La2NiNpS5 in Cmc2_1
functional: r2SCAN
partial DOS of La 5d states at E_F per eV and La atom: 0.13
partial DOS of La 4f states at E_F per eV and La atom: 0.051
partial DOS of Ni 3d states at E_F per eV and Ni atom: 1.30
partial DOS of Np 6d states at E_F per eV and Np atom: 0.37
partial DOS of Np 5f states at E_F per eV and Np atom: 0.78
partial DOS of S 3p states at E_F per eV and S atom: 0.12

Ba8SrGa2 in C2/m
functional: r2SCAN
partial DOS of Ba 5d states at E_F per eV and Ba atom: 0.59
partial DOS of Sr 4d states at E_F per eV and Sr atom: 0.47
partial DOS of Ga 4s states at E_F per eV and Ga atom: 0.015
partial DOS of Ga 4p states at E_F per eV and Ga atom: 0.74

La2Rh in Cmcm
functional: r2SCAN
partial DOS of La 5d states at E_F per eV and La atom: 0.98
partial DOS of La 4f states at E_F per eV and La atom: 0.097
partial DOS of Rh 4d states at E_F per eV and Rh atom: 0.21

La6Sb2PSe3 in C2/m
functional: r2SCAN+rVV10
partial DOS of La 5d states at E_F per eV and La atom: 0.58
partial DOS of La 4f states at E_F per eV and La atom: 0.10
partial DOS of Sb 5s states at E_F per eV and Sb atom: 0.002
partial DOS of Sb 5p states at E_F per eV and Sb atom: 0.090
partial DOS of P 3p states at E_F per eV and P atom: 0.046
partial DOS of Se 4p states at E_F per eV and Se atom: 0.054

CaLa2Co9 in R-3m
functional: r2SCAN
partial DOS of Ca 3d states at E_F per eV and Ca atom: 0.22
partial DOS of La 5d states at E_F per eV and La atom: 0.41
partial DOS of La 4f states at E_F per eV and La atom: 0.070
partial DOS of Co 3d states at E_F per eV and Co atom: 0.67

Ca2Rh2Zn in C2/c
functional: r2SCAN
partial DOS of Ca 3d states at E_F per eV and Ca atom: 0.23
partial DOS of Rh 4d states at E_F per eV and Rh atom: 0.62
partial DOS of Zn 3d states at E_F per eV and Zn atom: 0.015

NiPd3Cu6 in P21/m
functional: r2SCAN
partial DOS of Ni 3d states at E_F per eV and Ni atom: 0.79
partial DOS of Pd 4d states at E_F per eV and Pd atom: 0.17
partial DOS of Cu 3d states at E_F per eV and Cu atom: 0.12

TbZrSb in I4/mmm
functional: r2SCAN+rVV10
partial DOS of Tb 5d states at E_F per eV and Tb atom: 1.18
partial DOS of Zr 4d states at E_F per eV and Zr atom: 1.15
partial DOS of Sb 5s states at E_F per eV and Sb atom: 0.011
partial DOS of Sb 5p states at E_F per eV and Sb atom: 0.10

ScRhIrSn in I-4m2
functional: r2SCAN
partial DOS of Sc 3d states at E_F per eV and Sc atom: 0.22
partial DOS of Rh 4d states at E_F per eV and Rh atom: 0.23
partial DOS of Ir 5d states at E_F per eV and Ir atom: 0.19
partial DOS of Sn 5s states at E_F per eV and Sn atom: 0.021
partial DOS of Sn 5p states at E_F per eV and Sn atom: 0.17

ThPtSi in I4_1md
functional: r2SCAN
partial DOS of Th 6d states at E_F per eV and Th atom: 0.99
partial DOS of Th 5f states at E_F per eV and Th atom: 0.26
partial DOS of Pt 5d states at E_F per eV and Pt atom: 0.24
partial DOS of Si 3p states at E_F per eV and Si atom: 0.40

Sc4MgPd3 in P4/mmm
functional: r2SCAN
partial DOS of Sc 3d states at E_F per eV and Sc atom: 0.78
partial DOS of Pd 4d states at E_F per eV and Pd atom: 0.17

Ca2CuHfSe5 in Cmc21
functional: r2SCAN
partial DOS of Ca 3d states at E_F per eV and Ca atom: 0.038
partial DOS of Cu 3d states at E_F per eV and Cu atom: 0.62
partial DOS of Hf 5d states at E_F per eV and Hf atom: 0.15
partial DOS of Se 4p states at E_F per eV and Se atom: 0.43

Sr4Pd2Ag in Cm
functional: r2SCAN
partial DOS of Sr 4d states at E_F per eV and Sr atom: 0.41
partial DOS of Pd 4d states at E_F per eV and Pd atom: 0.060
partial DOS of Ag 4d states at E_F per eV and Ag atom: 0.016

Ba12Rh5Ag in C2/m
functional: r2SCAN+rVV10
partial DOS of Ba 5d states at E_F per eV and Ba atom: 0.68
partial DOS of Rh 4d states at E_F per eV and Rh atom: 0.15
partial DOS of Ag 4d states at E_F per eV and Ag atom: 0.011

Ba2Rh4Sn3Sb in P-4m2
functional: r2SCAN
partial DOS of Ba 5d states at E_F per eV and Ba atom: 0.47
partial DOS of Rh 4d states at E_F per eV and Rh atom: 0.70
partial DOS of Sn 5s states at E_F per eV and Sn atom: 0.056
partial DOS of Sn 5p states at E_F per eV and Sn atom: 0.44
partial DOS of Sb 5s states at E_F per eV and Sb atom: 0.024
partial DOS of Sb 5p states at E_F per eV and Sb atom: 0.55

SrAu4 in I4/mmm
functional: r2SCAN
partial DOS of Sr 4d states at E_F per eV and Sr atom: 0.33
partial DOS of Au 5d states at E_F per eV and Au atom: 0.070

LaYNi2Ga2 in P-3m1
functional: r2SCAN
partial DOS of La 5d states at E_F per eV and La atom: 1.04
partial DOS of La 4f states at E_F per eV and La atom: 0.14
partial DOS of Y 4d states at E_F per eV and Y atom: 0.83
partial DOS of Ni 3d states at E_F per eV and Ni atom: 0.69
partial DOS of Ga 4s states at E_F per eV and Ga atom: 0.025
partial DOS of Ga 4p states at E_F per eV and Ga atom: 1.10

Ag4Zn8In in Pmm2
functional: r2SCAN
partial DOS of Ag 4d states at E_F per eV and Ag atom: 0.038
partial DOS of Zn 3d states at E_F per eV and Zn atom: 0.005
partial DOS of In 5s states at E_F per eV and In atom: 0.11
partial DOS of In 5p states at E_F per eV and In atom: 0.34

ZnAl4 in R-3m
functional: r2SCAN
partial DOS of Zn 3d states at E_F per eV and Zn atom: 0.013
partial DOS of Al 3p states at E_F per eV and Al atom: 0.25

BaSrAl2Ge2 in P-3m1
functional: r2SCAN
partial DOS of Ba 5d states at E_F per eV and Ba atom: 0.77
partial DOS of Sr 4d states at E_F per eV and Sr atom: 0.59
partial DOS of Al 3p states at E_F per eV and Al atom: 0.32
partial DOS of Ge 4s states at E_F per eV and Ge atom: 0.021
partial DOS of Ge 4p states at E_F per eV and Ge atom: 0.16

Y6P2SeS3 in C2/m
functional: r2SCAN
partial DOS of Y 4d states at E_F per eV and Y atom: 0.52
partial DOS of P 3p states at E_F per eV and P atom: 0.062
partial DOS of Se 4p states at E_F per eV and Se atom: 0.059
partial DOS of S 3p states at E_F per eV and S atom: 0.058

Pd4Cu7Au in P-3m1
functional: r2SCAN
partial DOS of Pd 4d states at E_F per eV and Pd atom: 0.28
partial DOS of Cu 3d states at E_F per eV and Cu atom: 0.11
partial DOS of Au 5d states at E_F per eV and Au atom: 0.070

Ca2TaIr4Ga3 in P-4m2
functional: r2SCAN
partial DOS of Ca 3d states at E_F per eV and Ca atom: 0.17
partial DOS of Ta 5d states at E_F per eV and Ta atom: 0.54
partial DOS of Ir 5d states at E_F per eV and Ir atom: 0.42
partial DOS of Ga 4s states at E_F per eV and Ga atom: 0.051
partial DOS of Ga 4p states at E_F per eV and Ga atom: 0.33

Hf4SnC2Sb in P-6m2
functional: r2SCAN
partial DOS of Hf 5d states at E_F per eV and Hf atom: 0.54
partial DOS of Sn 5s states at E_F per eV and Sn atom: 0.040
partial DOS of Sn 5p states at E_F per eV and Sn atom: 0.29
partial DOS of C 2p states at E_F per eV and C atom: 0.088
partial DOS of Sb 5s states at E_F per eV and Sb atom: 0.029
partial DOS of Sb 5p states at E_F per eV and Sb atom: 0.72

La2Ni9Al16 in Immm
functional: r2SCAN
partial DOS of La 5d states at E_F per eV and La atom: 0.54
partial DOS of La 4f states at E_F per eV and La atom: 0.067
partial DOS of Ni 3d states at E_F per eV and Ni atom: 0.30
partial DOS of Al 3p states at E_F per eV and Al atom: 0.21

Sc5MgPd6 in Immm
functional: r2SCAN
partial DOS of Sc 3d states at E_F per eV and Sc atom: 0.66
partial DOS of Pd 4d states at E_F per eV and Pd atom: 0.16

BaMgRuIn2 in P4/mmm
functional: r2SCAN
partial DOS of Ba 5d states at E_F per eV and Ba atom: 0.82
partial DOS of Ru 4d states at E_F per eV and Ru atom: 0.53
partial DOS of In 5s states at E_F per eV and In atom: 0.012
partial DOS of In 5p states at E_F per eV and In atom: 0.28

Ca2Zn3Ga5 in Ibam
functional: r2SCAN
partial DOS of Ca 3d states at E_F per eV and Ca atom: 0.26
partial DOS of Zn 3d states at E_F per eV and Zn atom: 0.012
partial DOS of Ga 4s states at E_F per eV and Ga atom: 0.034
partial DOS of Ga 4p states at E_F per eV and Ga atom: 0.32

ThAg5 in F-43m
functional: r2SCAN
partial DOS of Th 6d states at E_F per eV and Th atom: 1.12
partial DOS of Th 5f states at E_F per eV and Th atom: 0.54
partial DOS of Ag 4d states at E_F per eV and Ag atom: 0.068

Y5ScS6 in C2/m
functional: r2SCAN
partial DOS of Y 4d states at E_F per eV and Y atom: 0.70
partial DOS of Sc 3d states at E_F per eV and Sc atom: 1.09
partial DOS of S 3p states at E_F per eV and S atom: 0.076

Fr2Pu3S6 in C2/m
functional: r2SCAN+rVV10
partial DOS of Pu 6d states at E_F per eV and Pu atom: 0.037
partial DOS of Pu 5f states at E_F per eV and Pu atom: 1.66
partial DOS of S 3p states at E_F per eV and S atom: 0.038

Chevrel MgMo6S8
functional: r2SCAN
partial DOS of Mo 4d states at E_F per eV and Mo atom: 1.02
partial DOS of S 3p states at E_F per eV and S atom: 0.32